DFT results

ScAl3O6 (space group P-6m2)
functional: r2SCAN
unit cell volume (10 atoms): 101.2 Å³
volume per atom: 10.12 Å³